Calculated properties

compound  space group  theory  result
hexagonal InGaO3  P63/mmc  r²SCAN  hole effective mass in the heaviest direction 4.11 m_0; vertical energy spacing from the valence band edge to the next band below 0.29 eV; minimum energy separation to the next conduction band for states near the CBM 1.92 eV; closest approach in energy of the top valence band to the next lower band around the VBM 0.01 eV
trigonal Tl2CdBr8  P-3, trigonal  r²SCAN  hole effective mass in the heaviest direction 8.43 m_0; vertical energy spacing from the valence band edge to the next band below 0.34 eV; minimum energy separation to the next conduction band for states near the CBM 0.62 eV; closest approach in energy of the top valence band to the next lower band around the VBM 0.06 eV; r2SCAN mean in-plane electron effective mass m_e* 0.33 m_0